Computed values

Q: What does r2SCAN meta-GGA give for LaAuAl2 (Cmcm, No. 63) (remark: metallic, and in good metals electrons carry most of the heat)?
A: The Pugh's ratio B/G is 1.93, the longitudinal elastic wave velocity (vl) is 4.44 km/s, the transverse acoustic velocity is 2.46 km/s, the average sound velocity is 2.74 km/s, the Debye temperature is 295 K and the lower limit of lattice thermal conductivity is 0.68 W/(m K).

Q: What does r2SCAN meta-GGA give for ScPtCu4 (F-43m, No. 216) (remark: metallic, and in good metals electrons carry most of the heat)?
A: The Pugh's ratio B/G is 2.78, the longitudinal elastic wave velocity (vl) is 4.83 km/s, the transverse acoustic velocity is 2.38 km/s, the average sound velocity is 2.68 km/s, the Debye temperature is 336 K and the lower limit of lattice thermal conductivity is 0.95 W/(m K).